Task: estimate the r²SCAN result for thallium beryllium manganese sulfide (TlBeMnS<sub>3</sub>) in Cmcm.
Answer: average volume per atom 20 Å³ per atom

Task: estimate the HSE06+SOC result for electrons in RbLaNb2O7 in Imma.
Answer: peak thermoelectric power factor per relaxation time at room temperature 11 ×10¹⁰ W/(m K² s), peak thermoelectric power factor per relaxation time at 600 K 21 ×10¹⁰ W/(m K² s) and peak thermoelectric power factor per relaxation time at 900 K 30 ×10¹⁰ W/(m K² s)

Q: What does r²SCAN give for CuAuZn2 in I4/mmm?
A: The imaginary dielectric function ε<sub>2</sub> (interband only) at 0.5 eV is 46, the imaginary dielectric function ε<sub>2</sub> (interband only) at 0.75 eV is 21, the imaginary dielectric function ε<sub>2</sub> (interband only) at 1 eV is 8.4, the imaginary dielectric function ε<sub>2</sub> (interband only) at 1.25 eV is 5.9, the imaginary dielectric function ε<sub>2</sub> (interband only) at 1.5 eV is 4.8 and the imaginary dielectric function ε<sub>2</sub> (interband only) at 2 eV is 6.0.

Task: estimate the GGA-PBEsol result for the Ca-Sn compound CaSn<sub>3</sub> in Pm-3m.
Answer: density 6.38 g/cc, energy above the lowest-energy combination of other phases -47 meV per atom and total DOS at the Fermi energy 0.25 per eV per atom
In experiments on CaSn3 (Pm-3m), the density is 6.01 g/cm³ (273 K).

Task: estimate the r²SCAN+SOC result for positive charge carriers (holes) in zinc molybdate in C2/c.
Answer: peak thermoelectric power factor per relaxation time at room temperature 15 ×10¹⁰ W/(m K² s), peak thermoelectric power factor per relaxation time at 600 K 33 ×10¹⁰ W/(m K² s) and peak thermoelectric power factor per relaxation time at 900 K 38 ×10¹⁰ W/(m K² s)

Q: What does r²SCAN+rVV10 give for a neutral S monovacancy in C<sub>12</sub>H<sub>8</sub>CdN<sub>8</sub>S<sub>2</sub> in P-1 (S-rich)?
A: The formation energy is 1.2 eV.

Task: estimate the HSE result for nickel tin fluoride (NiSnF<sub>4</sub>) in C2.
Answer: calculated band gap 4.1 eV

Q: What does r²SCAN+SOC give for CuOSbSe<sub>2</sub>Sr in P2<sub>1</sub>/m (remark: The undoped crystal's own electrons and holes change the coefficient by 10 μV/K or more up to 10¹⁸ per cm³ at 900 K, and the second set's often at heavier doping and lower temperature too. Those values hang on the gap, and on giving electrons and holes the same relaxation time. r2SCAN usually makes a gap too narrow. HSE06 gives these bands a gap of 1.78 eV)?
A: The intrinsic electron or hole concentration at 600 K is 2.4e+15 cm⁻³ and the intrinsic electron or hole concentration at 900 K is 2.1e+17 cm⁻³.